Computed values

CuMoO4-III (P-1, triclinic), (010) plane strained biaxially by -3%
functional: r2SCAN meta-GGA
remark: not the ground state
lowest optical phonon at the zone centre (negative if imaginary): 116.5 cm⁻¹

AgCdPu (P-6m2, hexagonal)
functional: r2SCAN meta-GGA
electrons per atom (filled shells, Pu 6d): 2.9
band centre from the Fermi level (filled shells, Pu 6d): -2.26 eV
electrons per atom (filled shells, Pu 5f): 5.5
band centre from the Fermi level (filled shells, Pu 5f): -1.10 eV
electrons per atom (filled shells, Ag 4d): 9.8
band centre from the Fermi level (filled shells, Ag 4d): -4.91 eV

Cs3Tl2Br7 (I4/mmm)
functional: HSE06 hybrid DFT
theoretical band gap: 0.0 eV

Ca2PtAuP2 (P-6m2)
functional: r2SCAN meta-GGA
lowest optical phonon at the zone centre (negative if imaginary): 56.39 cm⁻¹

Au3Ga (Imm2, orthorhombic)
functional: r2SCAN meta-GGA
interband ε2 (3 eV): 8.8
interband ε2 (5 eV): 5.3

rock-salt BiGd(001) surface, 15.7 Å slab
functional: HSE06 hybrid DFT
work function: 4.0 eV

As2LaPd2 (I4/mmm, tetragonal)
functional: optB86b-vdW
energy of formation: -0.9 eV per atom

Cd2MgTe3(13-3) surface (Cc, monoclinic)
functional: r2SCAN meta-GGA
surface energy: 0.3 J/m²

NbZn6Zr (P4/mmm, tetragonal)
functional: r2SCAN meta-GGA
energy of formation: -0.2 eV per atom

B2CoMo2 (P4/mbm, tetragonal)
functional: r2SCAN meta-GGA
mean Bader basin volume (Mo): 12.2 Å³
mean Bader basin volume (Co): 10.4 Å³
mean Bader basin volume (B): 8.3 Å³

SrAu2Sn2 (I4/mmm)
functional: r2SCAN meta-GGA
nearest neighbours (Au–Au): 2.72 Å
nearest neighbours (Au–Sn): 2.82 Å
nearest neighbours (Sr–Au): 3.53 Å

NaO9Pb3Ta2 (P-3m1, trigonal)
functional: r2SCAN meta-GGA
energy of formation: -2.0 eV per atom

Cu2HgSeSiTe3 (Cm, monoclinic)
functional: r²SCAN+rVV10
volume: 26 Å³ per atom

RhSi3P3 (P21)
functional: r2SCAN meta-GGA
remark: signs depend on the cell's orientation
Pockels coefficient (r22): -0.94 pm/V
Pockels coefficient (r41): -0.48 pm/V
Pockels coefficient (r63): -0.43 pm/V
Pockels coefficient (r52): -0.42 pm/V
Pockels coefficient (r12): 0.14 pm/V
Pockels coefficient (r32): 0.12 pm/V

Ba2Ca3Zn2 (Cmmm)
functional: r2SCAN meta-GGA
density: 3.35 g/cm³

N2STh2 (P-3m1, trigonal)
functional: r2SCAN meta-GGA
lattice thermal conductivity along a at 300 K by the Boltzmann equation in r2SCAN: 20.27 W/(m K)
lattice thermal conductivity along b at 300 K by the Boltzmann equation in r2SCAN: 20.27 W/(m K)
lattice thermal conductivity along c at 300 K by the Boltzmann equation in r2SCAN: 10.51 W/(m K)
free path beyond which half of the heat is carried at 300 K by the Boltzmann equation in r2SCAN: 74.6 nm
mean lattice thermal conductivity with one isotope of each element at 300 K by the Boltzmann equation in r2SCAN: 17.04 W/(m K)
share of the heat-carrying phonons' scattering that is by four-phonon collisions at 300 K by the Boltzmann equation in r2SCAN: 4.0 %